[r2SCAN+SOC] orthorhombic LaCoAl4 in Pmma (remark: The undoped crystal's own electrons and holes change the coefficient by 10 μV/K or more up to 10²⁰ per cm³ at 300 K, up to 10²¹ at 600 K and up to 10²¹ at 900 K, and the second set's often at heavier doping and lower temperature too. Those values, of which some even have their sign reversed, hang on the overlap, and on giving electrons and holes the same relaxation time. HSE06 gives these bands no gap): intrinsic thermopower at room temperature with a scattering rate proportional to the density of states = 31 μV K⁻¹, intrinsic thermopower at 600 K with a scattering rate proportional to the density of states = 62 μV K⁻¹, intrinsic thermopower at 900 K with a scattering rate proportional to the density of states = 69 μV K⁻¹